Formula & Space group & Theory & Remark & Result \\
\hline
rhombohedral Ga$_{2}$B$_{3}$N$_{4}$P & R3m & PBE+D3(BJ) & - & conventional cell volume (hexagonal axes) 274.0 Å³; number of atoms in the cell 30 \\
tetragonal calcium silver cobalt arsenide CaAgCoAs$_{2}$ & I$\bar{4}$m2 & MACE-MPA-0 (machine-learned potential) & - & conventional cell volume 191.6 Å³; number of atoms in the cell 10; volume per atom 19.16 Å³ \\
cubic magnesium palladium boride Mg$_{2}$Pd$_{6}$B & Fm$\bar{3}$m & DFT-r2SCAN & - & conventional cell volume 523.6 Å³; number of atoms in the cell 36 \\
monoclinic titanium vanadium nitride Ti$_{3}$V$_{2}$N$_{5}$ & P2/c & DFT-r2SCAN & - & conventional cell volume 185.8 Å³; number of atoms in the cell 20 \\
CsKSc8Zr6N16 & P2/m & DFT-r2SCAN & - & conventional cell volume 409.0 Å³; number of formula units Z 1; volume per atom 12.78 Å³ \\
α-cristobalite silicon(IV) oxide & - & rigid-ion Morse (force field) & - & conventional cell volume 159.4 Å³; number of atoms in the cell 12 \\
MnFeAl2 & I4/mmm & DFT-r2SCAN & - & conventional cell volume 107.0 Å³; number of formula units Z 2 \\
monoclinic rubidium lanthanum bromide Rb$_{3}$LaBr$_{6}$ & C2/m & DFT-PBEsol & - & conventional cell volume (20 atoms) 834.1 Å³ \\
orthorhombic Hf$_{2}$ZrGa$_{3}$Al$_{6}$ intermetallic & Fmmm & HISS & - & conventional cell volume (48 atoms) 822.3 Å³; volume per atom 17.13 Å³ \\
monoclinic Ag$_{2}$H$_{2}$OSe & Pm & MACE-MPA-0 (machine-learned potential) & - & conventional cell volume (6 atoms) 100.5 Å³ \\
cubic cadmium(II) telluride & F$\bar{4}$3m & Stillinger-Weber (force field) & - & conventional cell volume (8 atoms) 275.4 Å³; volume per atom 34.43 Å³ \\
HfNb2C2 & Immm & DFT-r2SCAN & - & conventional cell volume (Z = 2) 138.9 Å³ \\
hexagonal tungsten mononitride & P6$_{3}$mc & DFT-PBEsol & - & conventional cell volume 159.3 Å³; number of formula units Z 8 \\
tetragonal rhodium zinc germanide RhZnGe & P4/nmm & DFT-r2SCAN & - & conventional cell volume 94.14 Å³; number of atoms in the cell 6 \\
sphalerite zinc telluride & - & DFT-PBE & - & conventional cell volume 234.1 Å³; number of formula units Z 4 \\
2H-copper aluminum dioxide & - & r2SCAN+D3(BJ)-ATM & - & conventional cell volume 78.57 Å³; number of atoms in the cell 8 \\
trigonal hafnium nickel silicide Hf$_{2}$Ni$_{3}$Si$_{4}$ & P$\bar{3}$m1 & OFR2 & - & conventional cell volume 135.0 Å³; number of atoms in the cell 9 \\
B19 MgCd & - & AM05 & - & conventional cell volume 82.70 Å³; number of formula units Z 2 \\
tetragonal indium gallium antimonide In$_{3}$GaSb$_{4}$ & I$\bar{4}$2m & DFT-PBEsol & - & conventional cell volume 528.0 Å³; number of formula units Z 2; volume per atom 33.00 Å³ \\
orthorhombic Be$_{6}$SiO$_{8}$ & Pmn2$_{1}$ & DFT-r2SCAN & - & conventional cell volume (60 atoms) 458.4 Å³ \\
LaCu5Si3 & Pnma & DFT-r2SCAN & - & conventional cell volume (36 atoms) 529.9 Å³ \\
monoclinic titanium niobium carbide Ti$_{4}$Nb$_{4}$C$_{5}$ & Cm & PET-OMat-S (machine-learned potential) & - & conventional cell volume 336.9 Å³; number of atoms in the cell 26; volume per atom 12.96 Å³ \\
Al4BN4As & R3m & DFT-PBEsol & - & conventional cell volume (hexagonal axes) 342.7 Å³; number of atoms in the cell 30 \\
tetragonal LiBrF$_{4}$ & I$\bar{4}$ & PET-MAD-S 1.6 (machine-learned potential) & doubtful: it relaxed to a cell whose proportions differ from the given one's by over 8% & conventional cell volume 177.4 Å³; number of formula units Z 2 \\